First-principles data

uranyl chloride (UO2Cl2) [Pnma], self-trapped hole (STH) by r2SCAN -> trapping energy 0.79 eV, trap level above the valence band edge 2.00 eV, lattice deformation energy 1.21 eV
MgY2F8 [C2/m] by SCAN+rVV10 -> cell volume per atom 12.7 Å³/atom
hcp Sn [P63/mmc], (0001) surface, 5.3 Å film by HSE12 -> N(E) within ~0.2 eV of E_F 0.345 states/eV per atom
BaGaAlO4 [C2] by r2SCAN -> energy above hull (E_hull) 14 meV atom⁻¹, cohesive energy 5.71 eV/atom, density 4.60 g/cm^3
PbLa2TeO8 [P-1] by r2SCAN -> formation energy from the elements -2.27 eV/atom
Ca2RhF8 [C2/m], (001) surface, 12.7 Å film by r²SCAN+D3(BJ) -> largest on-site spin moment 0.641 μB
Mg5IrAu [P4/mmm], recoil-free γ-ray resonance absorption by iridium-193 by r2SCAN -> Ir isomer shift relative to Ir metal 1.21 mm/s
Na2PuTe3 [C2/m] by r²SCAN+rVV10 -> m_e*[100] 5.3 m_0, effective mass of electrons along the crystallographic b axis 9.3 m_0
CaHg2TeO6 [R-3] by r²SCAN + SOC -> bandgap (r2SCAN, SOC included) 1.22 eV
NaCaCoH6 [F-43m] by GW (G0W0@HSE06) -> calculated E_gap 4.57 eV
La2GaGe [Fm-3m] by SevenNet-l3i5 (machine-learned potential) -> formation energy from the elements -0.66 eV/atom
Na6IrO6 [R-3] by r2SCAN -> EFG V_zz (Na) -1.93 ×10²¹ V/m², asymmetry parameter of the electric field gradient at Na 0.70, modulus of the sodium nuclear quadrupole coupling e²Qq/h 4.86 MHz, highest NQR transition frequency for Na 2.62 MHz, EFG V_zz (O) 9.09 ×10²¹ V/m², asymmetry parameter of the electric field gradient at O 0.12
BaAg2SiTe3Se [P1], hole carriers by HSE06 + SOC -> S (300 K, doping 1e+18 cm⁻³) 348 uV/K, S (300 K, doping 1e+19 cm⁻³) 163 uV/K, S (300 K, doping 1e+20 cm⁻³) 46 uV/K
Nb3Te4Se2 [P3m1] by r²SCAN+rVV10 -> total magnetic moment per atom 0.00 Bohr magnetons per atom
Cs2K3NiAs2 [P6_3/mmc] by r²SCAN+rVV10 -> energy above hull (E_hull) 49 meV atom⁻¹, cohesive energy 2.32 eV/atom, density 3.43 g/cm^3
Si6C6H7 [Cm] by DD-r²SCANH -> minimum direct energy gap less the fundamental gap with the dielectric-dependent hybrid DD-r²SCANH 0.00 eV